| formula | space group | case | method | remark | result | experiment |
|---|---|---|---|---|---|---|
| dysprosium copper tin selenide Dy3CuSnSe7 | #173 | - | r²SCAN | - | modulus of rigidity 25.2 GPa; Young's modulus 65.6 GPa; Poisson coefficient 0.30; density 6.97 g/cc; bulk modulus 54.6 GPa; universal anisotropy index A^U 0.23 | density 7.1505 g/cm³ (hexagonal, calculated from lattice parameters) |
| Tl$_3$CeY$_2$Te$_6$ | C2/m | - | r²SCAN+rVV10 | - | calculated energy band gap 0.85 eV | - |
| MgAg$_7$Zn$_4$ | P$\bar{1}$ | - | r²SCAN | - | ρλ along the worst axis 14.0 ×10⁻¹⁶ Ω m² | - |
| Y$_3$Si$_5$/AlGaN$_2$(0001) interface | - | - | r²SCAN with HSE06 band edges | this method failed its lab check | hole Schottky barrier 3.47 eV | - |
| InAlN$_2$ | I$\bar{4}$2d | - | r²SCAN | - | modulus of rigidity 88.8 GPa; Young's modulus 228 GPa; Poisson coefficient 0.28; density 5.54 g/cc; bulk modulus 173 GPa; universal anisotropy index A^U 1.2 | - |
| rubidium hexafluoronickelate(IV) | Fm$\bar{3}$m | - | r²SCAN+U | - | maximum phonon frequency 675 1/cm; maximum ω$_{LO}$(Γ) 675 1/cm; average phonon frequency 272 1/cm; Debye temperature from the mean lattice vibrational frequency 522 K; maximum phonon gap width Δω$_{max}$ 163 1/cm; E$_{ZPE}$ 50.6 meV atom⁻¹ | - |
| BeZn$_3$S$_2$Se$_2$ | Pm | - | GGA-PBEsol | - | volume per atom 19.4 Å^3/atom | - |
| Mg$_2$Pd$_2$Zn$_3$ | C2/m | - | r²SCAN | - | hyperbolic spectral bandwidth Δ(ħω) 0.00 eV; ⟨ε$_2$^inter⟩ (800–2500 nm) 34 | - |
| Sm$_2$PdO$_4$ | P2$_1$/c | - | r²SCAN | - | modulus of rigidity 42 GPa; Young's modulus 117 GPa | - |
| Sc$_2$Ni$_2$In | P4/mbm | - | r²SCAN | - | ε$_1$ at 633 nm -3.5; imaginary part of the dielectric constant at a wavelength of 633 nm 19 | - |
| MgHfTi | Cmcm | - | r²SCAN | - | ε$_1$ at 633 nm -4.2; imaginary part of the dielectric constant at a wavelength of 633 nm 31 | - |
| GdAg$_2$InO$_4$ | P$\bar{3}$m1 | - | r²SCAN | - | principal EFG component V$_{zz}$ at the Ag site -20.2 ×10²¹ V/m²; electric field gradient asymmetry η at the silver nucleus 0.00; principal EFG component V$_{zz}$ at the Gd site 16.3 ×10²¹ V/m²; electric field gradient asymmetry η at the gadolinium nucleus 0.00; magnitude of the Gd quadrupole coupling constant 501 MHz; highest zero-field quadrupole resonance frequency of the Gd nuclei 250 MHz | - |
| Ca$_2$BiCrO$_6$ | Cmc2$_1$ | - | r²SCAN+U | - | hole effective density of states (Nv) at 300 K 3.9e+20 per cm³; VB1–VB2 splitting in the spin channel of the VBM 0.00 eV; energy distance to the opposite-spin VBM 1.13 eV | - |
| Dy-Cu-Ga compound DyCu5Ga7 | #44 | (001)-oriented surface | r²SCAN | - | surface energy γ 1.05 J/m² | - |
| Mg$_2$IrAuSb$_2$ | P$\bar{4}$m2 | - | r²SCAN+rVV10 | - | bulk modulus K 95 GPa | - |
| CsGeSbTe$_3$ | P2$_1$/m | - | r²SCAN+rVV10 | - | electron effective mass 0.32 m_0 | - |